DFT results

Formula & Symmetry & Theory & Result \\
\hline
MoAl4 & R-3m & PBEsol+DMFT & largest long-lived d-shell local moment in the paramagnetic state 0.056 Bohr magnetons; largest instantaneous d-shell magnetic moment 1.764 Bohr magnetons; m*/m_band 1.061 \\
RbPdU2S4 & Cmcm & HSE06 & calculated E_g (one spin channel) 1.22 eV \\